Within PET-OMat-S (machine-learned potential), cubic FeW3 (space group Fm-3m) is found to have a unit cell volume (16 atoms) of 236.9 Å³.

Within r2SCAN+rVV10, monoclinic Tl2MnSe2 (space group C2/m) is found to have a cell volume V of 560.4 Å³, a number of formula units Z of 4 and a volume per atom of 28.02 Å³.

hexagonal Na6CSe (space group P-6m2) was studied in AM05, where its unit cell volume (Z = 1) equals 183.3 Å³.

orthorhombic GdFe2SiC (space group Cmcm) was studied in PBE+U, where its volume of the conventional unit cell equals 268.4 Å³ and its number of atoms in the cell equals 20.

Within r2SCAN+U+rVV10, monoclinic MgV3I8 (space group C2/m) is found to have a unit cell volume of 793.7 Å³ and a number of formula units Z of 2.

Within r2SCAN+rVV10, hexagonal Na5MgGeSb (space group P-6m2) is found to have a cell volume V of 208.8 Å³, a number of atoms in the cell of 8 and a volume per atom of 26.10 Å³.

orthorhombic LiC (space group Immm) was studied in DFT (PBE), where its unit-cell volume (8 atoms) equals 93.98 Å³.

Within DFT (r2SCAN), tetragonal Li2CO3 (space group P42mc) is found to have a conventional cell volume (12 atoms) of 137.5 Å³.

Within r2SCAN+rVV10, triclinic C7H9Cl4Hg2NO (space group P-1) is found to have a cell volume (Z = 2) of 637.4 Å³ and a volume per atom of 13.28 Å³.

trigonal LaCu2InO4 (space group P-3m1) was studied in hybrid DFT (HSE06), where its unit cell volume equals 128.2 Å³ and its number of atoms in the cell equals 8.

Within DFT (r2SCAN), orthorhombic AgCrTiS4 (space group Imma) is found to have a conventional cell volume (28 atoms) of 537.8 Å³.

CoGe (space group Pm-3m) was studied in DFT (r2SCAN), where its volume of the conventional unit cell (2 atoms) equals 24.37 Å³.

orthorhombic Ag2CdHfS2Te2 (space group Fmm2) was studied in PET-OMat-S (machine-learned potential), where its unit cell volume (32 atoms) equals 937.8 Å³.

Within PBE+U, orthorhombic CsGaVO4 (space group Imm2) is found to have a unit cell volume of 558.0 Å³ and a number of atoms in the cell of 28.

orthorhombic MgInNO (space group Pmc21) was studied in MACE-MPA-0 (machine-learned potential), where its unit cell volume (Z = 2) equals 116.1 Å³.

cubic ZrMoV4 (space group F-43m) was studied in hybrid DFT (HSE06), where its unit cell volume equals 359.7 Å³ and its number of atoms in the cell equals 24.